{"formula": "HfSnGe2O8", "sg": "C2/m", "case": "neutral O vacancy (next to 2 Ge and 1 Sn), relative to the pure elements, supercell of 36 atoms", "xc": "MACE-MPA-0 (machine-learned potential)", "defect formation enthalpy ΔH_f [eV]": 3.91}
{"formula": "V6Ge2P", "sg": "P31m", "case": "neutral Ge vacancy, relative to the pure elements, supercell of 27 atoms", "xc": "MS0", "remark": "doubtful: it includes the strain energy of another functional's geometry", "defect formation enthalpy ΔH_f [eV]": 2.34}
{"formula": "Au3Sb2", "sg": "P2_1/c", "case": "neutral interstitial Sb, 30-atom cell, Sb-rich growth conditions", "xc": "WC", "remark": "doubtful: it includes the strain energy of another functional's geometry", "defect formation enthalpy ΔH_f [eV]": -1.17}
{"formula": "Hg2Cd3SeS4", "sg": "I-4m2", "case": "neutral Cd vacancy, Cd-rich regime", "xc": "r2SCAN+rVV10", "defect formation enthalpy ΔH_f [eV]": 3.69}
{"formula": "Pb7SnSe8", "sg": "P-1", "case": "neutral Se vacancy (site 2 of 4), relative to the pure elements, supercell of 32 atoms", "xc": "AM05", "remark": "doubtful: it includes the strain energy of another functional's geometry", "defect formation enthalpy ΔH_f [eV]": 2.45}
{"formula": "La6Al2O", "sg": "Fm-3m", "case": "neutral La vacancy, relative to the pure elements, supercell of 36 atoms", "xc": "PBEsol", "remark": "doubtful", "defect formation enthalpy ΔH_f [eV]": 1.27}
{"formula": "Na2CS3", "sg": "C2/c", "case": "neutral C vacancy, relative to the pure elements, supercell of 36 atoms", "xc": "PBEsol", "defect formation enthalpy ΔH_f [eV]": -0.31}
{"formula": "Zr2Se", "sg": "Pnnm", "case": "neutral Se vacancy, at (0.18, 0.85, 0), Wyckoff 4g, in the Se-rich regime", "xc": "r²SCAN", "defect formation enthalpy ΔH_f [eV]": 4.51}
{"formula": "TiAuIn2", "sg": "P4/mmm", "case": "neutral In on the Au site, relative to the pure elements, supercell of 32 atoms", "xc": "MACE-MPA-0 (machine-learned potential)", "defect formation enthalpy ΔH_f [eV]": 0.74}
{"formula": "Ga6AlSb7", "sg": "P1", "case": "neutral Ga on the Sb site (site 2 of 7), relative to the pure elements, supercell of 28 atoms", "xc": "PBEsol+D3", "remark": "doubtful: it includes the strain energy of another functional's geometry", "defect formation enthalpy ΔH_f [eV]": 1.26}
{"formula": "Pd8Ga2Ge", "sg": "Immm", "case": "neutral O at an interstitial site, relative to the pure elements, supercell of 33 atoms", "xc": "HSE06", "remark": "doubtful: it includes the strain energy of another functional's geometry", "defect formation enthalpy ΔH_f [eV]": 0.06}
{"formula": "wollastonite-1A (CaSiO3)", "case": "neutral Si vacancy, under Si-rich conditions, 2i site with fractional coordinates 0.23, 0.11, 0.31", "xc": "r²SCAN", "defect formation enthalpy ΔH_f [eV]": 12.63}
{"formula": "GaAl3PAs3", "sg": "P3m1", "case": "neutral P-on-Ga antisite, 32-atom cell, from the pure elements", "xc": "HSE06", "remark": "doubtful: it includes the strain energy of another functional's geometry", "defect formation enthalpy ΔH_f [eV]": 2.86}
{"formula": "YMnSi", "sg": "P4/nmm", "case": "neutral Mn vacancy, Mn-rich regime", "xc": "r²SCAN", "defect formation enthalpy ΔH_f [eV]": 1.75}
{"formula": "La2Pd4Zn3In", "sg": "P-4m2", "case": "neutral Pd vacancy (site 2 of 3), 30-atom cell, from the pure elements", "xc": "r2SCAN+SOC", "remark": "doubtful: it includes the strain energy of another functional's geometry", "defect formation enthalpy ΔH_f [eV]": 1.29}
{"formula": "BaAuAl6", "sg": "P4/mmm", "case": "neutral Au on the Al site (5-fold site), relative to the pure elements, supercell of 32 atoms", "xc": "PET-OMAD-S (machine-learned potential)", "defect formation enthalpy ΔH_f [eV]": -1.29}
{"formula": "K5PtAuO2", "sg": "P4/mmm", "case": "neutral H interstitial, 36-atom cell, from the pure elements", "xc": "PET-OMat-S (machine-learned potential)", "defect formation enthalpy ΔH_f [eV]": -0.10}
{"formula": "FeB-type HfSi", "case": "neutral Si vacancy, 32-atom cell, Si-rich growth conditions", "xc": "r²SCAN", "defect formation enthalpy ΔH_f [eV]": 2.68}
{"formula": "Ti5TaC6", "sg": "C2/m", "case": "neutral C vacancy, C-rich", "xc": "r²SCAN", "defect formation enthalpy ΔH_f [eV]": 0.69}
{"formula": "BaUSi2O8", "sg": "Cmcm", "case": "neutral interstitial O, relative to the pure elements, supercell of 24 atoms", "xc": "HSE06", "remark": "doubtful: it includes the strain energy of another functional's geometry", "defect formation enthalpy ΔH_f [eV]": 3.79}
{"formula": "Zr3Co", "sg": "Cmcm", "case": "neutral Co vacancy, Co-rich regime", "xc": "r²SCAN", "defect formation enthalpy ΔH_f [eV]": 1.27}
{"formula": "Zr4MoIn3", "sg": "P4/mmm", "case": "neutral Zr vacancy (12-fold site), relative to the pure elements, supercell of 32 atoms", "xc": "r²SCAN", "defect formation enthalpy ΔH_f [eV]": 1.01}
{"formula": "BaLa2O4", "sg": "Cmcm", "case": "neutral La vacancy, relative to the pure elements, supercell of 28 atoms", "xc": "HSE06", "remark": "doubtful: it includes the strain energy of another functional's geometry", "defect formation enthalpy ΔH_f [eV]": 12.72}
{"formula": "Rb2ScInCl6", "sg": "R-3", "case": "neutral H at an interstitial site, relative to the pure elements, supercell of 30 atoms", "xc": "PBEsol", "defect formation enthalpy ΔH_f [eV]": 1.59}
{"formula": "RbVN2", "sg": "Fd-3m", "case": "neutral vanadium vacancy, relative to the pure elements, supercell of 32 atoms", "xc": "PET-OMat-S+D3(BJ) (machine-learned potential)", "defect formation enthalpy ΔH_f [eV]": 10.80}
{"formula": "Ti2Sn3SSe9", "sg": "P1", "case": "neutral Se vacancy (site 7 of 9), relative to the pure elements, supercell of 30 atoms", "xc": "LDA", "remark": "doubtful: it includes the strain energy of another functional's geometry", "defect formation enthalpy ΔH_f [eV]": 0.63}
{"formula": "ZrPd2Sb", "sg": "P6_3/mmc", "case": "neutral Zr vacancy, relative to the pure elements, supercell of 32 atoms", "xc": "r²SCAN", "defect formation enthalpy ΔH_f [eV]": 2.98}
{"formula": "Pd2SnAs", "sg": "P21/c", "case": "neutral Sn vacancy, Sn-rich", "xc": "r²SCAN", "defect formation enthalpy ΔH_f [eV]": 1.28}
{"formula": "Co2AuAgSn4", "sg": "P2/m", "case": "neutral Ag vacancy, relative to the pure elements, supercell of 32 atoms", "xc": "PET-OMat-S (machine-learned potential)", "defect formation enthalpy ΔH_f [eV]": 0.80}
{"formula": "Sn3Ge3Se5Te", "sg": "P1", "case": "neutral Sn on the Ge site (next to 6 Se), relative to the pure elements, supercell of 36 atoms", "xc": "HSE06", "remark": "doubtful: it includes the strain energy of another functional's geometry", "defect formation enthalpy ΔH_f [eV]": -0.46}
{"formula": "VTaO4", "sg": "P2/c", "case": "neutral O vacancy (next to 1 Ta and 2 V), relative to the pure elements, supercell of 24 atoms", "xc": "HSE06", "defect formation enthalpy ΔH_f [eV]": 6.25}
{"formula": "MnSiAs2O6", "sg": "P-1", "case": "neutral O vacancy, O-rich", "xc": "r2SCAN+U", "defect formation enthalpy ΔH_f [eV]": 3.38}